cubic HfAg3S4 (space group P-43m) by DFT (PBEsol) → lowest Γ-point phonon frequency excluding acoustic modes (imaginary reported as negative) 39.14 cm⁻¹
orthorhombic BiOF (space group Pnma) by r2SCAN+rVV10 shifted to the HSE06 gap → direct absorption onset at α = 1 μm⁻¹ 4.67 eV, calculated onset energy in excess of the band gap E_g 0.09 eV, direct absorption onset at α = 10 μm⁻¹ 5.00 eV, coefficient of direct absorption for 589 nm light 0.00 per μm, limiting efficiency of a 0.5-micrometre-thick solar cell based on the direct absorption spectrum 0.0 %
monoclinic SrNF (space group C2/m) by DFT (r2SCAN) → volume 15.9 Å³/atom
Mn(SeO4)2 (space group C2/m), at 300 K by r2SCAN+rVV10 → phonon frequency below which 90% of the heat is carried 422 cm⁻¹
orthorhombic LiCu2O3 (space group Pmmn) by DFT (r2SCAN) → unscreened Drude plasma energy 3.63 eV, lowest bare plasma energy over all polarisations 1.06 eV, lowest bulk plasmon energy 5.31 eV, solar absorptance at zero transmittance 59 %, daylight transmittance of a 10 nm film 42 %, width of the energy range where the principal components of Re ε differ in sign 0.49 eV
rhombohedral Cr2C (space group R-3m) by DFT (r2SCAN) → Cr 3d electron count per atom (filled states) 4.9, VBM-referenced center of mass of the occupied Cr 3d partial DOS -2.49 eV, C 2p electron count per atom (filled states) 3.4, VBM-referenced center of mass of the occupied C 2p partial DOS -4.57 eV
orthorhombic Hf3RhCu2 (space group Cmmm) by DFT (r2SCAN) → D(E_F) 0.82 per eV per atom
pyrochlore Y2Ge2O7 (space group Fd-3m), conduction-band electrons by HSE06 + spin-orbit coupling → maximum power factor divided by relaxation time at 300 K 2.4 ×10¹⁰ W/(m K² s), maximum power factor divided by relaxation time at 600 K 6.6 ×10¹⁰ W/(m K² s), maximum power factor divided by relaxation time at 900 K 12 ×10¹⁰ W/(m K² s)
tetragonal LaEuCuO4 (space group I4mm) by DFT (r2SCAN) → volume 13.6 Å³/atom
monoclinic CaVMoO6 (space group Cc) by r2SCAN+U → average net Bader charge per Ca atom 1.68 e, average net Bader charge per V atom 2.18 e, average net Bader charge per Mo atom 2.89 e, average net Bader charge per O atom -1.12 e
monoclinic Na3YSb2Te6 (space group C2/m) by r2SCAN+rVV10 → energy above hull (E_hull) 3 meV per atom, cohesive energy E_c 3.24 eV per atom, density 5.18 g/cm³, formation energy E_f calculated with spin–orbit coupling (SOC) -0.867 eV per atom
MoSe2 monolayer in contact with Ta2Se by r2SCAN+rVV10 with HSE06 band edges (remark: this method failed a lab check: a barrier's change between two contacts, against spectra) → n-type Schottky barrier height 0.275 eV, p-type Schottky barrier height 1.53 eV